DFT results

crystal & space group & method & result \\
\hline
tetragonal InTe & - & DFT (PBEsol) & unit cell volume (16 atoms) 488.7 Å³ \\
Pt$_4$Au$_4$MgAg$_7$ & R3m & EAM (force field) & unit cell volume (hexagonal axes, 48 atoms) 781.3 Å³ \\
C$_8$H$_8$Fe$_2$N$_8$O$_4$S$_2$ & P-1 & HSE06+D3(BJ) & unit cell volume 397.0 Å³; number of formula units Z 1 \\
Ne$_{63}$Br & Fm-3m & rev-vdW-DF2 & unit cell volume (Z = 4) 5955 Å³; volume per atom 23.26 Å³ \\
AlB$_2$ & P6/mmm & PET-OMat-S (machine-learned potential) & unit cell volume (3 atoms) 25.68 Å³ \\
In$_2$SiO & I-42d & HISS & unit cell volume (16 atoms) 332.8 Å³ \\
SrAgPdGe$_2$ & I-4m2 & BLYP & unit cell volume (Z = 2) 227.4 Å³ \\
CsCu2Sc3Te6 & C2/m & r2SCAN+rVV10 & unit cell volume 695.8 Å³; number of atoms in the cell 24; volume per atom 28.99 Å³ \\
Cu$_2$Cd$_2$N & P4/mmm & r2SCAN meta-GGA & unit cell volume (5 atoms) 78.52 Å³ \\
PbTe & P6$_3$/mmc & DFT (PBEsol) & unit cell volume (Z = 2) 134.8 Å³ \\
Cs$_2$HgF$_4$ & I4/mmm & r2SCAN meta-GGA & unit cell volume (Z = 2) 314.6 Å³ \\
CsHgSbSe$_3$ & Cmcm & r2SCAN+rVV10 & unit cell volume (24 atoms) 743.0 Å³; volume per atom 30.96 Å³ \\
LaGaB$_2$O$_6$ & R-3 & DFT (PBEsol) & unit cell volume (hexagonal axes) 327.7 Å³; number of formula units Z 3 \\
CH3O7PrS & P43 & r2SCAN+rVV10 & unit cell volume 554.8 Å³; number of atoms in the cell 52 \\
Au$_3$Bi$_2$ & P-3m1 & SevenNet-0 (machine-learned potential) & unit cell volume 124.9 Å³; number of atoms in the cell 5; volume per atom 24.98 Å³ \\
NiFe2O4 & P-1 & r2SCAN+U & unit cell volume (35 atoms) 363.7 Å³; volume per atom 10.39 Å³ \\
In$_3$Al$_2$As$_4$Sb & R3m & PET-OMat-S (machine-learned potential) & unit cell volume (hexagonal axes, 30 atoms) 849.6 Å³ \\
HfScCu & I4mm & DFT (PBEsol) & unit cell volume (6 atoms) 110.1 Å³; volume per atom 18.35 Å³ \\
LiOsCa2O6 & Fm-3m & r2SCAN meta-GGA & unit cell volume 444.5 Å³; number of atoms in the cell 40 \\
Mg2Zn3Sn2 & R3m & r2SCAN+rVV10 & unit cell volume (hexagonal axes, Z = 3) 426.3 Å³ \\
Li3Mn2SnAs & Imma & r2SCAN meta-GGA & unit cell volume 501.5 Å³; number of atoms in the cell 28 \\
Ba$_2$CdIn$_7$ & P-4m2 & DFT (PBEsol) & unit cell volume 287.8 Å³; number of formula units Z 1; volume per atom 28.78 Å³ \\
Hf$_6$NiIr$_5$ & Immm & r2SCAN meta-GGA & unit cell volume (Z = 2) 411.8 Å³; volume per atom 17.16 Å³ \\
Cs2ZnGe3Se8 & P212121 & DFT (PBEsol) & unit cell volume 1671 Å³; number of formula units Z 4 \\
Co$_2$Al$_2$Ge & P-3m1 & DFT (PBEsol) & unit cell volume (Z = 1) 66.32 Å³ \\
TaNbWMo & Cmmm & PET-MAD-S 1.6 (machine-learned potential) & unit cell volume 269.9 Å³; number of formula units Z 4 \\
Cr$_3$W$_2$ & C2/m & MACE-MPA-0 (machine-learned potential) & unit cell volume (Z = 4) 274.0 Å³ \\
LaCe$_3$Ti$_4$O$_{12}$ & Pm & r2SCAN+U & unit cell volume (Z = 1) 250.2 Å³; volume per atom 12.51 Å³ \\
KTlSeS & Ima2 & MS-PBEl & unit cell volume (16 atoms) 481.3 Å³ \\
Zr$_2$NiAsP & P6$_3$/mmc & MACE-MPA-0 (machine-learned potential) & unit cell volume (Z = 2) 168.3 Å³ \\
Cr6PdGa & Pm-3 & MACE-MPA-0 (machine-learned potential) & unit cell volume 99.31 Å³; number of formula units Z 1 \\
Nb & - & GFN1-xTB (tight binding) & unit cell volume (2 atoms) 38.21 Å³ \\